compound	space group	theory	result
tetragonal MnPd9Pt2	P4/mmm, tetragonal	r2SCAN meta-GGA	elastic constant C11 241 GPa; elastic constant C12 169 GPa; elastic constant C13 161 GPa; elastic constant C33 239 GPa; elastic constant C44 84.0 GPa; elastic constant C66 96.2 GPa
HgGe(PO4)2	C2/m	r²SCAN shifted to the HSE06 gap	zero-frequency electronic refractive index 1.71; high-frequency dielectric constant 2.92; index of refraction at 589 nm 1.73; birefringence in the long-wavelength limit 0.095; birefringence Δn at 589 nm 0.103; Abbe number (ν_d) 58
tetragonal LiSr2NTe	P4/mmm, tetragonal	r2SCAN meta-GGA	calculated direct band gap 0.42 eV; calculated band gap in the presence of spin-orbit coupling 0.39 eV
monoclinic Rb2GaTiCl6	C2/m, monoclinic	r²SCAN+U+rVV10	m*_DOS (electrons) 12 m0; effective DOS N_c (T = 300 K) 1e+21 cm^-3; ΔE to next CB (same spin) 0.01 eV; m_h 23 m0; m_h* (DOS) 12 m0; N_v at room temperature 1.1e+21 cm^-3